VASP (PBE) predicts that Sn in Cu at 190 °C and +0.7 GPa (remark: positive pressure is hydrostatic tension) has a solute-vacancy binding energy of 0.385 eV, an exchange barrier of 0.372 eV, an activation energy of the solute's diffusion of 1.47 eV and a log10 of the solute's D in cm²/s of -18.05.